We ran r2SCAN on SiC [P-4m2] and found that its unit cell volume is 84.66 Å³ and its number of formula units Z is 4.
When B2 RuSi is calculated with r2SCANh, the volume of the unit cell is 24.46 Å³ and the number of formula units Z is 1.
When AlB2N3 [Fmm2] is calculated with LDA, the cell volume is 251.9 Å³, the number of atoms in the cell is 24 and the volume per atom is 10.50 Å³.
We ran r2SCAN+rVV10 on ordered Mg0.2Zn0.8Te [#119] and found that its unit cell volume is 582.2 Å³ and its number of atoms in the cell is 20.
We ran r2SCAN+D4 on CdKRbTe2 [#119] and found that its unit cell volume is 389.0 Å³ and its number of formula units Z is 2.
When Hg2Zn2S3Se [Pm] is calculated with PBE, the cell volume V is 194.1 Å³ and the number of formula units Z is 1.
When AlZr3B4 [#47] is calculated with r2SCAN, the unit cell volume (Z = 1) is 99.04 Å³.
We ran r2SCAN+rVV10 on C6ON2S4F [#36] and found that its unit cell volume (56 atoms) is 765.5 Å³.